Calculated properties

With r2SCAN+rVV10, we obtain for GdBrCl2 in No. 12 a maximum spin moment within an atomic sphere of 6.95 Bohr magnetons.
Calculations on HfGeO4 in I41/a with DFT-r2SCAN yield a distance between the nearest germanium and oxygen atoms of 1.77 Å and a distance between the nearest hafnium and oxygen atoms of 2.13 Å.